Within DFT (r2SCAN), La3Ag3Ga8 (Immm) is found to have a second-order elastic constant C44 of 46.8 GPa, a second-order elastic constant C55 of 36.5 GPa and a second-order elastic constant C66 of 68.2 GPa.
Within DFT (r2SCAN), Yb2MoN4 (Fddd, orthorhombic) is found to have a calculated VBM–CBM gap of 0.1 eV.
Within DFT (r2SCAN), BaZn2F7 (Cmmm, orthorhombic) is found to have a magnetic moment per atom of 0.1 μB per atom.
Cd2Pb2SSe3 (P3m1, trigonal) was studied in DFT (r2SCAN), where its E_form equals -0.6 eV/atom.